First-principles data

Ag2GeLi in Fm-3m, spin-orbit: if heavy
functional: r²SCAN with the coupling to phonons
linear specific heat coefficient γel (r2SCAN, incl. any SOC correction): 3.44 mJ/(mol K²)

Na2Tl4Pb3 in C2/m
functional: Eliashberg theory (on r²SCAN's linear response, with PBEsol's spin-orbit correction)
remark: relaxed again into space group C2/m
linear specific heat coefficient γel (r2SCAN, incl. any SOC correction): 18.08 mJ/(mol K²)
anisotropic Eliashberg Tc (r2SCAN, with any spin-orbit correction): 3.1 K
EPC constant λ (r2SCAN, SOC-corrected where applicable): 1.04
isotropic Eliashberg Tc (r2SCAN, SOC-corrected where applicable): 3.1 K
r2SCAN Fermi-surface spread of the superconducting gap Δk, including any spin-orbit correction: 17 %
r2SCAN London penetration depth λL in the clean limit, including any SOC correction: 85 nm

Ba3Na2Pd in Cmmm
functional: r²SCAN with the coupling to phonons
linear specific heat coefficient γel (r2SCAN, incl. any SOC correction): 11.45 mJ/(mol K²)

Ti2GaC MAX phase in P63/mmc
functional: r²SCAN with the coupling to phonons
linear specific heat coefficient γel (r2SCAN, incl. any SOC correction): 3.62 mJ/(mol K²)